DFT results

r²SCAN+rVV10, harmonic gives In2SbAs (P-4m2, #115) an RMS displacement of Sb along one axis at 298 K (r2SCAN+rVV10) of 0.1109 angstrom.